According to DFT-r2SCAN, Rh5MgCa2Si2 (P4/mbm) has a product of resistivity and electron mean free path along the least favourable axis of 29.4 ×10⁻¹⁶ Ω m². At the DFT-r2SCAN level, TcPaPO (P4/nmm) shows a product of resistivity and electron mean free path along the least favourable axis of 148 ×10⁻¹⁶ Ω m² and a spin polarisation of the current of -27 %. At the DFT-r2SCAN level, In8Sr3 (Immm) shows a product of resistivity and electron mean free path along the least favourable axis of 102 ×10⁻¹⁶ Ω m². At the DFT-r2SCAN level, Zn3Ni2La4 (P2/m) shows a product of resistivity and electron mean free path along the least favourable axis of 25.7 ×10⁻¹⁶ Ω m². At the r²SCAN+rVV10 level, Ti3LiSe6 (P-3m1) shows a product of resistivity and electron mean free path along the least favourable axis of 708 ×10⁻¹⁶ Ω m² and a spin polarisation of the current of 66 %.